First-principles data

PET-OMat-S (machine-learned potential) gives Ag6GeWS8 (Pm, No. 6) a unit-cell volume of 375.3 Å³, a number of atoms in the cell of 16 and a volume per atom of 23.46 Å³.
DFT (PBEsol) gives Cu11Rh (C2/m, No. 12) a unit-cell volume of 277.1 Å³, a number of formula units Z of 2 and a volume per atom of 11.55 Å³.
r2SCAN+U gives CrMnCoO4 (C2/c, No. 15) a unit-cell volume of 296.5 Å³ and a number of formula units Z of 4.
r2SCAN+rVV10 predicts that UFr2Te3 (C2/m, No. 12) has a unit-cell volume (Z = 4) of 1083 Å³ and a volume per atom of 45.11 Å³.
SCAN+rVV10 predicts that ScLuRb2S4 (P-3m1, No. 164) has a unit-cell volume of 198.0 Å³ and a number of atoms in the cell of 8.
DFT-LDA predicts that CuGeO2 (P4/nmm) has a unit-cell volume (8 atoms) of 108.2 Å³ and a volume per atom of 13.53 Å³.
SevenNet-0 (machine-learned potential) gives ordered CdS0.5Se0.5 (C2/m, No. 12) a unit-cell volume (8 atoms) of 178.2 Å³.
r2SCAN meta-GGA gives Al5Ga2P7 (Imm2, No. 44) a unit-cell volume (Z = 2) of 573.3 Å³.